Simulation summary

La7YO12 (Pm) | PBEsol | calculated band gap: 2.24 eV
CsNa2Cl3·2H2O (C2/c) | HSE06 | calculated band gap: 6.30 eV
Na3MnSc2S6 (sodium manganese scandium sulfide) (C2/m) | HSE06 | calculated band gap: 0.67 eV
Sr2ZrPt3Sb4 (strontium zirconium platinum antimonide) (P-4m2), +2.4% isotropic strain within the (001) plane | HSE06 | calculated band gap: 0.00 eV
Cu2Hg3S4 (copper mercury sulfide) (Pbcn) | r2SCAN+rVV10 | calculated band gap: 0.47 eV
ordered Na0.5K0.5F (R-3m) | CAM-B3LYP | calculated band gap: 11.29 eV
ordered VS1.5Se0.5 (Pm) | rVV10 | calculated band gap: 0.00 eV
Ti2HfGeO8 (Cmmm) | r2SCAN | calculated band gap: 2.26 eV
SrAcMo2O8 (I-4m2) | HSE06 | calculated band gap: 1.22 eV
ScAl2N3 (scandium aluminum nitride) (P-6m2) | DSH | calculated band gap: 4.05 eV
Mn2O3 (manganese oxide) (R-3) | HSE06 | calculated band gap: 1.38 eV; vs measured: Mn2O3 (ζ, perovskite, P-1): band gap = 0.45 eV (direct)
PuSbO5 (C2/c) | r2SCAN+U | calculated band gap: 1.79 eV
Rb2Na3Br5 (C2/m) | r2SCAN | calculated band gap: 4.65 eV
Zn2Hg4S3Te3 (P3m1), at p = 6 GPa | B3LYP | calculated band gap: 0.58 eV
Sr2Pd4PtGe3 (P-4m2) | r2SCAN | calculated band gap: 0.00 eV
Fe-Ru-Al compound FeRuAl2 (P2/m) | r2SCAN | calculated band gap: 0.00 eV